DFT results

Sc2Si2N4Se in Pnma by the learned potential PET-MAD, at its own relaxed structure and not DFT's → equilibrium volume predicted by a machine-learned interatomic potential 14.82 Å³ per atom, MLIP formation energy (MLIP-relaxed structures) -1.506 eV/atom, formation energy with respect to competing phases, with relaxations and energies from the same ML interatomic potential 172 meV atom⁻¹
Ag1 Zn5 in Amm2 by r2SCAN meta-GGA → volume-normalized absorption cross section of a small nanosphere in water (400–700 nm) 6.6 μm²/μm³, volume-normalized absorption cross section of a small nanosphere in water (700–1350 nm) 3.5 μm²/μm³
Bi3 Rb4 Te8 U1 in R-3m by r2SCAN+rVV10 → formation energy relative to the convex hull 4 meV atom⁻¹, cohesive energy (E_coh) 3.17 eV/atom, ρ 6.01 g/cm^3, formation energy with SOC -0.799 eV/atom
Br5 P1 Sr4 in C2/m, at 300 K by r2SCAN+rVV10 → median group velocity v_g of the heat carriers in the direction of maximum thermal conductivity 1.2 km s⁻¹, median heat-carrier lifetime in the most thermally conductive direction 7.1 ps
CuAsTeO6 in P-31c by r2SCAN+U → Cu 3d PDOS at E_F (states/eV/Cu atom) 0.21, As 4s PDOS at E_F (states/eV/As atom) 0.00, As 4p PDOS at E_F (states/eV/As atom) 0.00, Te 5s PDOS at E_F (states/eV/Te atom) 0.00, Te 5p PDOS at E_F (states/eV/Te atom) 0.00, O 2p PDOS at E_F (states/eV/O atom) 0.007
molybdenum(IV) telluride (MoTe2) in P-6m2, tellurium antisite on the molybdenum site, site 2h at 1/3 2/3 0.32 by r2SCAN+rVV10 with HSE06 band edges → number of singly occupied orbitals in the +1 charge state 1, number of singly occupied orbitals in the 0 charge state 0.00, number of singly occupied orbitals in the -1 charge state 1, number of singly occupied orbitals in the -2 charge state 0.00
Ga1 Ir2 Zn2 in P4/mbm, tin replacing zinc, 1 in 12 by GGA-PBEsol → substitutional energy 0.31 eV
wurtzite aluminium nitride in P63mc, complex of germanium replacing aluminum and the aluminum vacancy by HSE06 hybrid DFT (remark: v_Al can rearrange into a lower defect) → binding energy for Fermi energy at the valence band edge (> 0 is attractive) -0.50 eV, binding energy for Fermi energy at mid-gap (> 0 is attractive) 1.69 eV, binding energy for Fermi energy at the conduction band edge (> 0 is attractive) 0.08 eV, binding energy for neutral defects (> 0 is attractive) 4.10 eV
Al2SiO in I-42d by r2SCAN meta-GGA → imaginary part of the interband dielectric function at 0.5 eV 0.01, imaginary part of the interband dielectric function at 0.75 eV 0.71, imaginary part of the interband dielectric function at 1 eV 1.8, imaginary part of the interband dielectric function at 1.25 eV 2.9, imaginary part of the interband dielectric function at 1.5 eV 15, imaginary part of the interband dielectric function at 2 eV 18
Cs3 Gd1 O6 Sb2 in P-3m1 by r2SCAN meta-GGA → electron effective mass in the ab plane 1.2 m₀, m_e*[001] 5.6 m₀
Ca2 Mg1 Zn6 in P-3m1 by r2SCAN meta-GGA → zinc 3d occupation number per atom 10, occupied Zn 3d band centre relative to E_F -7.49 eV
Sc6FeTe2 in P-62m by r2SCAN meta-GGA → tellurium 5p occupation number per atom 4.6, occupied Te 5p band centre relative to E_F -4.72 eV
O8 Pa1 Pu2 in P1 by r2SCAN meta-GGA → N_v at room temperature 7.5e+20 cm⁻³, valence-band separation E_v1 − E_v2 within the VBM spin channel 0.12 eV, depth of the opposite-spin valence-band top below the VBM 0.78 eV
ordered Cd0.5Zn0.5Se in Cm by r2SCAN+rVV10 and r2SCAN → piezoelectric stress coefficient e_33 maximized over crystal orientation 0.19 C/m², longitudinal d_max 3.2 pC/N, maximum shear piezoelectric coefficient d 5.9 pC/N, magnitude of d_h 0.2 pC/N, largest longitudinal piezoelectric voltage constant 37.4 mV m/N, largest squared electromechanical coupling coefficient for thickness vibration 0.4 %
Al1 Ga1 Ni1 in Pnma by r2SCAN meta-GGA → Ni 3d PDOS at E_F (states/eV/Ni atom) 0.37, Ga 4s PDOS at E_F (states/eV/Ga atom) 0.044, Ga 4p PDOS at E_F (states/eV/Ga atom) 0.30, Al 3p PDOS at E_F (states/eV/Al atom) 0.23
Ca1 Cu1 Sn1 in P-62m, (10-10) facet, 12.7 Å film by GGA-PBEsol → WF 3.06 eV
As2 Ge1 Te4 in R-3m, 2D sheet, 2 layers by r2SCAN+rVV10 → cleavage energy E_cl 0.34 J m⁻²
Ge1 Pt7 in Fm-3m by r2SCAN meta-GGA → E_f -0.12 eV/atom
Ni5 Pt1 in Cmmm by r2SCAN meta-GGA → CIELAB lightness 87, CIELAB a* (+ red, − green) -2, colour coordinate b* 3, CIELAB chroma C* 3
Ba1 Mg1 O8 S2 in R-3, +2.4% biaxial strain in the (10-10) plane by HSE12 → calculated band-gap energy 8.47 eV
In1 Pt2 Sn2 in P63/mmc by r2SCAN meta-GGA → volume-normalized absorption cross section of a small nanosphere in water (400–700 nm) 14 μm²/μm³, volume-normalized absorption cross section of a small nanosphere in water (700–1350 nm) 6.0 μm²/μm³
Bi2 Sr1 Zn1 in I4/mmm by PBEsol + SOC → ω_p (E ∥ a) 2.0 eV, c-axis plasma frequency 1.1 eV
amorphous La–Lu–O–N (20.8 at.% La, 20.8 at.% Lu, 50.9 at.% O and 7.6 at.% N) by r2SCAN+rVV10 (remark: a learned potential made the glass) → constant-volume specific heat (harmonic approximation, 500 K) 0.313 J/g·K, constant-volume specific heat (harmonic approximation, 600 K) 0.320 J/g·K
Au1 Cu1 In2 Ni2 in Cmmm by PET-OMat-S (machine-learned potential) → V/N 17.7 Å³ per atom
C5H4N2O3Se2 in P-1 by r2SCAN+D3(BJ) → V/N 11.6 Å³ per atom
BaAgIn2Ga in I4mm by r2SCAN meta-GGA → N(E_F) 0.37 per eV per atom
Bi1 Na1 Te2 in C2/c, (110) facet by r2SCAN+rVV10 → surface energy per unit area 0.30 J m⁻²
Ba0.5Sr0.5HfO3/BaZrO3 on Ba0.5Sr0.5HfO3(001) by a dielectric-dependent hybrid + SOC → valence band offset ΔE_v (positive if lower in the second layer) -0.084 eV, calculated energy gap of the first layer 6.000 eV, calculated energy gap of the second layer 5.262 eV
In2Sb7 in P-31m by rSCAN (remark: doubtful) → DOS near E_F (about ±0.2 eV) 0.329 states/eV per atom
B8 Ca1 Hf1 Nb2 in Immm by BEEF-vdW → E_f -0.71 eV/atom
Al1 Hf1 Sc1 Zr1 in Pmmm by r2SCAN meta-GGA → net spin moment 0.00 Bohr magnetons per atom
BaPd(IO3)4 in P1 by r2SCAN meta-GGA → refractive index for light polarized at θ = 90° from z and φ = 176° from x 1.793, refractive index for light polarized at θ = 80° from z and φ = 86° from x 1.995, refractive index for light polarized at θ = 10° from z and φ = −94° from x 2.110